First-principles data

| formula | space group | functional | absolute difference between majority- and minority-spin VBM energies [eV] | conduction band edge splitting ΔE<sub>c</sub> between spin channels [eV] |
|---|---|---|---|---|
| C<sub>26</sub>H<sub>18</sub>Br<sub>4</sub>CuN<sub>4</sub>O<sub>2</sub> | P-1 | r2SCAN+rVV10 | 0.01 | 1.79 |
| Mo<sub>3</sub>Rb<sub>2</sub>CsF<sub>12</sub> | R-3m | r2SCAN+U | 2.72 | 0.28 |
| Magnéli phase V<sub>9</sub>O<sub>17</sub> | - | r2SCAN+U | 1.75 | 1.04 |
| AmRa<sub>2</sub>K<sub>3</sub>O<sub>6</sub> | C2/m | DFT-r2SCAN | 0.90 | 1.44 |
| YbLiF<sub>4</sub> | I4<sub>1</sub>/a | DFT-r2SCAN | 1.02 | 5.83 |
| V<sub>4</sub>Mn<sub>3</sub>GdO<sub>12</sub> | R-3 | r2SCAN+U | 2.50 | 0.87 |
| Sc<sub>2</sub>MnRb<sub>2</sub>S<sub>6</sub> | C2/m | DFT-r2SCAN | 0.07 | 0.59 |
| EuBaI<sub>4</sub> | C2/c | r2SCAN+rVV10 | 2.41 | 0.36 |
| Na2Be2F7 | C2/m | DFT-r2SCAN | 0.03 | 6.92 |
| Gd2MnCrO6 | P21/c | r2SCAN+U | 1.55 | 1.63 |
| Mn2FeSnO6 | P1 | r2SCAN+U | 1.46 | 1.34 |
| Ni<sub>2</sub>LaO<sub>4</sub> | C2/c | r2SCAN+U | 0.62 | 0.31 |
| TlCeC<sub>2</sub>O<sub>6</sub> | C2/c | r2SCAN+U | 2.06 | 0.72 |
| C10H12F6FeN4O6S2 | P-1 | r2SCAN+rVV10 | 1.52 | 2.09 |
| CoSb<sub>2</sub>S<sub>2</sub>O<sub>4</sub>F<sub>12</sub> | P-1 | r2SCAN+U+rVV10 | 0.07 | 0.01 |
| UCa<sub>2</sub>Cs<sub>3</sub>S<sub>6</sub> | C2/m | r2SCAN+rVV10 | 0.68 | 0.39 |
| C10H10Cu3N4O12 | P21/c | r2SCAN+rVV10 | 0.18 | 0.36 |
| VO<sub>2</sub> | Pnma | r2SCAN+U | 1.48 | 0.85 |
| Ba2ThPuS6 | P21/c | r2SCAN+rVV10 | 0.38 | 1.12 |
| C<sub>14</sub>H<sub>12</sub>Co<sub>3</sub>N<sub>2</sub>O<sub>12</sub> | P-1 | r2SCAN+rVV10 | 0.07 | 0.32 |
| UHSeI | R3m | r2SCAN+rVV10 | 1.04 | 1.30 |
| Cr<sub>4</sub>Bi<sub>3</sub>GdO<sub>12</sub> | Pm | r2SCAN+U | 0.01 | 0.02 |
| VMnTlBr<sub>6</sub> | C2 | r2SCAN+U+rVV10 | 0.36 | 1.33 |
| VCe<sub>2</sub>K<sub>2</sub>S<sub>6</sub> | C2/m | r2SCAN+rVV10 | 1.23 | 0.32 |
| VTiMg<sub>30</sub>O<sub>32</sub> | P4/mmm | r2SCAN+U | 1.00 | 0.01 |
| Cs4KPu3O12 | I4/m | r2SCAN+U | 0.23 | 0.42 |
| MnPuF6·3H2O | Cc | r2SCAN+U | 2.55 | 1.08 |